| compound | symmetry | theory | remark | result |
|---|---|---|---|---|
| NiSc3Si3 | C2/m, #12 | DFT-PBE | - | unit-cell volume 470.4 Å³; number of atoms in the cell 28; volume per atom 16.80 Å³ |
| SrO2 (strontium peroxide) | Cmcm, #63 | DFT-PBEsol | - | unit cell volume 205.6 Å³; number of formula units Z 4; volume per atom 17.13 Å³ |
| Cd2Sn2Se3Te | C2/m, #12 | PET-OMat-S+D3(BJ) (machine-learned potential) | - | unit cell volume 412.5 Å³; number of formula units Z 2 |
| BaSrHf2O6 | P4/mmm | SCAN | - | volume of the conventional unit cell 140.1 Å³; number of formula units Z 1 |
| GaYN2 | P-4m2, #115 | PET-MAD-S 1.6 (machine-learned potential) | - | volume of the conventional unit cell 58.24 Å³; number of atoms in the cell 4 |
| CuAsO3 | C2/m, #12 | DFT-r2SCAN | - | unit-cell volume (Z = 4) 214.6 Å³ |
| CaIn2S4 | I422 | DFT-HSE06 | - | conventional cell volume (Z = 2) 345.7 Å³ |
| CTe2 | Cmce | r2SCAN+D3(BJ) | - | cell volume V 409.8 Å³; number of formula units Z 4 |
| AgZn3 | Pmm2 | DFT-r2SCAN | - | volume of the unit cell 59.44 Å³; number of formula units Z 1; volume per atom 14.86 Å³ |
| Ce2Fe3CoP4 | C222 | DFT-r2SCAN | - | cell volume V 296.8 Å³; number of atoms in the cell 20 |
| Cu3Si2 | R-3m, #166 | DFT-PBEsol | - | unit-cell volume (hexagonal axes) 182.3 Å³; number of atoms in the cell 15; volume per atom 12.15 Å³ |
| K2S (potassium sulfide) | Pnma, #62 | r2SCAN+rVV10 | - | cell volume (Z = 4) 357.8 Å³; volume per atom 29.82 Å³ |
| Pd3NaAsP5 | Cc, #9 | DFT-r2SCAN | - | unit cell volume 1407 Å³; number of atoms in the cell 80 |
| Al4Cu2Ir2Ru | I-4m2, #119 | DFT-r2SCAN | - | cell volume V 283.6 Å³; number of formula units Z 2 |
| TaBiO5 | Cc, #9 | DFT-r2SCAN | - | unit-cell volume 357.0 Å³; number of atoms in the cell 28 |
| CrPb15Te16 | Im-3m, #229 | DFT-HSE06 | - | volume of the conventional unit cell 2173 Å³; number of formula units Z 2 |
| TlIn3S4 | I-42m | vdW-DF | - | unit cell volume (Z = 2) 468.6 Å³ |
| HfSi2GeS8 | Cmm2, #35 | DFT-PBEsol | - | volume of the conventional unit cell 452.4 Å³; number of atoms in the cell 24 |
| InAlO3 | Pm-3m | DFT-PBE | - | unit cell volume 51.34 Å³; number of formula units Z 1; volume per atom 10.27 Å³ |
| MoS2Br3 | P-1 | r2SCAN+U+rVV10 | - | unit cell volume (12 atoms) 307.3 Å³; volume per atom 25.61 Å³ |
| cubic germanium selenide | - | DFT-PBEsol | - | unit cell volume (Z = 4) 172.1 Å³ |
| Zr2C (dizirconium carbide) | P-31m, #162 | DFT-r2SCAN | - | unit cell volume 153.2 Å³; number of formula units Z 3; volume per atom 17.02 Å³ |
| half-Heusler SnGaLi | F-43m, #216 | DFT-r2SCAN | - | conventional cell volume 260.5 Å³; number of atoms in the cell 12 |
| AlGa3SbAs3 | Amm2, #38 | DFT-PBEsol | - | volume of the conventional unit cell 388.0 Å³; number of formula units Z 2; volume per atom 24.25 Å³ |
| PdCaBN | P4/nmm, #129 | DFT-PBEsol | - | unit cell volume 105.5 Å³; number of atoms in the cell 8 |
| AlGa5N6 | P3m1, #156 | GFN1-xTB (tight binding) | - | unit-cell volume (12 atoms) 153.8 Å³ |
| CsAsSe3 | P21, #4 | r2SCAN+rVV10 | - | unit-cell volume 332.4 Å³; number of atoms in the cell 10 |
| SbTe2 | P-3m1, #164 | rev-vdW-DF2 | - | unit cell volume (3 atoms) 95.61 Å³ |
| SnAl2O5 | P2/m, #10 | DFT-r2SCAN | - | unit-cell volume (32 atoms) 350.1 Å³; volume per atom 10.94 Å³ |
| Al2InFe3 | P4/mmm, #123 | DFT-r2SCAN | doubtful | volume of the unit cell (Z = 1) 82.22 Å³ |
| Al2CuIrNi2 | P-4m2, #115 | DFT-PBEsol | - | cell volume 89.34 Å³; number of formula units Z 1 |
| Si7C | P3m1, #156 | DFT-PBE | - | unit cell volume 143.1 Å³; number of atoms in the cell 8 |